DFT results

formula; symmetry; case; functional; result; measured
UVF6; Fm-3m, No. 225; -; r2SCAN+U shifted to the HSE06 gap; "absorption coefficient at 589 nm from direct transitions 3.9 per μm; photovoltaic efficiency limit of a 0.5 μm film from direct optical transitions 16.0 %"; -
DyPdGa2; Cmcm, No. 63; -; r2SCAN meta-GGA; "gallium 4p occupation number per atom 2.2; occupied Ga 4p band centre relative to EF -2.87 eV"; -
cadmium selenide(10-10) surface; P6_3mc, No. 186; half a layer of Cd2Se2 termination above CdSe; r2SCAN+rVV10; E_surf 0.57 J/m2; -
Mg7FeSi4O16; P-1, No. 2; -; r2SCAN+U; Curie–Weiss θ -2.5 K; -
AgMoTeO6; P-31c, No. 163; -; r2SCAN meta-GGA; "zz component of the Ag electric-field-gradient tensor in its principal axis system 1.55 ×10²¹ V/m²; EFG asymmetry (Ag) 0.23; zz component of the Mo electric-field-gradient tensor in its principal axis system -10.2 ×10²¹ V/m²; EFG asymmetry (Mo) 0.45; absolute value of the nuclear quadrupole coupling constant of molybdenum 5.41 MHz; highest nuclear quadrupole resonance frequency of molybdenum 1.56 MHz"; -
La4Pd3Pb4; R3, No. 146; -; r2SCAN meta-GGA; "density 9.09 g/cm3; energy above the lowest-energy combination of other phases 206 meV per atom; cohesive energy (E_coh) 4.21 eV/atom; density of states at the Fermi level 0.61 per eV per atom"; -
TiTaZn2; P4/mmm; -; r2SCAN meta-GGA; "3d-projected local density of states at the Fermi level per eV per titanium atom 0.77; 5d-projected local density of states at the Fermi level per eV per tantalum atom 0.65; 3d-projected local density of states at the Fermi level per eV per zinc atom 0.014"; -
bismuth triselenide; P-3m1, No. 164; -; r2SCAN+rVV10; "convex hull distance ΔE_hull 0.0 meV per atom; cohesive energy (E_coh) 3.07 eV/atom; density 7.36 g/cm3; heat of formation with spin-orbit effects included -0.330 eV/atom"; Bi2Se3 (R-3m): cohesive energy = 2.62 eV per atom (heats of formation), density = 7.27 g/cm³ (solid at its melting point), formation enthalpy = -33.5 kcal/mol (298 K, high-temperature calorimetry)